{"compound": "Ag2Ga3Al4", "space_group": "C2/m, #12", "method": "r2SCAN", "unscreened intraband plasma energy [eV]": 8.22, "lowest principal unscreened plasma frequency [eV]": 7.48, "lowest plasmon energy [eV]": 14.18, "−Re(ε)/Im(ε) at a wavelength of 633 nm": 1.4, "α_s (opaque sample) [%]": 15, "daylight transmittance of a 10 nm film [%]": 11}
{"compound": "CoNiZn2", "space_group": "Cmmm, #65", "method": "r2SCAN", "Co local moment [μ_B]": 1.53, "Ni local moment [μ_B]": -0.16}
{"compound": "Rb2NaPuBr6", "space_group": "P21/c, #14", "method": "r²SCAN+rVV10", "ΔE_hull [meV atom⁻¹]": 22, "cohesive energy (E_coh) [eV per atom]": 3.50, "theoretical density [g/cm³]": 4.41, "formation energy per atom including spin-orbit coupling [eV per atom]": -1.947}
{"compound": "CuIrF6", "space_group": "P-1, #2", "method": "r2SCAN", "ΔE_hull [meV atom⁻¹]": 0.0, "cohesive energy (E_coh) [eV per atom]": 3.77, "theoretical density [g/cm³]": 6.32, "formation energy per atom including spin-orbit coupling [eV per atom]": -1.757, "binding energy per atom relative to free atoms (SOC included) [eV per atom]": 3.70}
{"compound": "CaN2", "space_group": "I4/mmm, #139", "method": "r2SCAN", "magnetization M [Bohr magnetons per atom]": 0.0}
{"compound": "LaAg2In3", "space_group": "Immm, #71", "method": "r2SCAN", "calculated bandgap [eV]": 0.0}
{"compound": "alpha-GeTe (11-20)", "method": "r²SCAN+rVV10", "surface formation energy [J/m2]": 0.5}
{"compound": "Ti4NbMoSi2", "space_group": "Pm, #6", "method": "PBEsol", "volume [Å³ per atom]": 15}
{"compound": "K2AgAsSeS3", "space_group": "Cm", "method": "HSE06", "calculated bandgap [eV]": 2.0}
{"compound": "Cd4SnTe5", "space_group": "I4/mmm", "method": "PBEsol", "E_f [eV per atom]": -0.3}
{"compound": "TiSnO4", "space_group": "Cmm2, #35", "method": "r2SCAN", "theoretical density [g/cm³]": 5.65, "formation energy with respect to competing phases [meV atom⁻¹]": 24, "cohesive energy (E_coh) [eV per atom]": 5.79}
{"compound": "Sc5Sn3Si", "space_group": "P63/mcm", "method": "r2SCAN", "slope of ln(magnetic moment) vs. ln(volume)": 2.42, "incompressibility K [GPa]": 76.2}
{"compound": "cubic BaSnO3", "system": "Mn substituting for Sn", "method": "HSE06", "E_ZPL (hole capture, initial charge -1) [eV]": 1.96, "E_rel (h⁺ capture at q = -1) [eV]": 0.94, "mean phonon energy ħω for hole capture at q = -1 [meV]": 66, "lower-bound estimate of the Huang–Rhys parameter S for hole trapping in charge state -1": 14.2, "classical barrier for nonradiative hole capture in charge state -1 [eV]": 0.28, "luminescence peak if a centre of charge -1 captures a hole radiatively [eV]": 1.02}
{"compound": "Y2MgInN", "space_group": "P4/mmm, #123", "method": "r2SCAN", "bulk resistivity times mean free path along the axis where the product is largest [×10⁻¹⁶ Ω m²]": 209}
{"compound": "monolayer In2Se3-oct stacked on monolayer WSTe", "method": "HSE06 with r²SCAN's spin-orbit shift", "remark": "unreliable, as it has next to no gap", "calculated E_g(bottom layer) [eV]": 1.649, "calculated E_g(top layer) [eV]": 1.504}
{"compound": "Cd2Hg2SSeTe2", "space_group": "Cmm2", "method": "PBEsol", "lowest ω_opt(Γ) (< 0 if imaginary) [cm⁻¹]": 18.39}
{"compound": "AlAsSe", "space_group": "P21/m, #11", "method": "TM", "electron effective mass m* [m_0]": 0.29}
{"compound": "ZrTiSe3S3", "space_group": "Pm, #6", "method": "rVV10", "incompressibility [GPa]": 41}
{"compound": "HSbS2", "space_group": "C2/m, #12", "method": "HSE06+D3(BJ)", "volume [Å³ per atom]": 20}
{"compound": "L21 TiNi2In", "method": "r2SCAN", "remark": "without LO-TO splitting", "highest optical phonon frequency at Γ [cm⁻¹]": 226}
{"compound": "HfZr2S6", "space_group": "C2/m, #12", "system": "at 300 K", "method": "r²SCAN+rVV10", "a-axis κ_ph within one 100 nm crystallite [W/m-K]": 1.9, "lattice thermal conductivity along the b axis within a single 100 nm grain [W/m-K]": 6.4, "c-axis lattice thermal conductivity of a single 100 nm grain [W/m-K]": 3.0}
{"compound": "Y2RhGa", "space_group": "P21/m", "method": "r2SCAN", "46 component of the elastic stiffness tensor in Voigt notation [GPa]": 1.2}
{"compound": "Hf2N2S", "space_group": "P63/mmc", "method": "PBEsol", "orientationally averaged refractive index in the long-wavelength limit": 2.979}
{"compound": "VCr2Ir5", "space_group": "Immm", "method": "r2SCAN", "11 component of the elastic stiffness tensor in Voigt notation [GPa]": 592, "12 component of the elastic stiffness tensor in Voigt notation [GPa]": 82.6, "13 component of the elastic stiffness tensor in Voigt notation [GPa]": 200, "22 component of the elastic stiffness tensor in Voigt notation [GPa]": 558, "23 component of the elastic stiffness tensor in Voigt notation [GPa]": 208, "33 component of the elastic stiffness tensor in Voigt notation [GPa]": 471}